Ce2O(PO4)2 (Cmce) by r2SCAN+U → net magnetic moment 0.00 μB per formula unit
LiY2SbO6 (P21/c) by DFT (r2SCAN) → total magnetic moment 0.00 μB per formula unit
La2AsTe (P63/mmc) by DFT (r2SCAN) → total magnetic moment per formula unit 0.00 μB
IrPa3 (Cmcm) by DFT (r2SCAN) → total magnetic moment per formula unit 0.00 μB
AlRuCo (F-43m) by DFT-PBEsol (remark: another spin order may be lower) → net magnetic moment 2.11 μB per formula unit
Co2Mn2N (Cmmm) by DFT-PBEsol (remark: another spin order may be lower) → total spin moment 6.65 μB/formula unit
Y2Na5Te4Cl3 (P3m1) by DFT (r2SCAN) → total magnetic moment 0.00 μB per formula unit
Ni2FeMgC (P4/mmm) by DFT (r2SCAN) → total magnetic moment per formula unit 0.00 μB
Y4Ca3S8 (C2/m) by DFT (r2SCAN) → magnetic moment 0.00 μB per formula unit
Li4(BH4)(NH2)3 (I213) by DFT (r2SCAN) → net magnetic moment 0.00 μB per formula unit
PbLi2O2 (Pmn21) by DFT (r2SCAN) → net magnetic moment 0.00 μB/formula unit
ferberite (iron(II) tungstate) by optB88-vdW (remark: other calculations of this phase find no net moment) → magnetic moment 4.00 μB per formula unit
InBa3AsP2 (Cmce) by DFT (r2SCAN) → total magnetic moment 0.00 μB per formula unit
Rb2NiCl5 (I4mm) by mTASK → magnetic moment 1.00 μB per formula unit
Co12Ca2As7 (P-3) by DFT-PBE (remark: another spin order may be lower) → total spin moment per formula unit 2.96 μB
VMoS3Se (P3m1) by PBE+D3(BJ) → total spin moment per formula unit 0.81 μB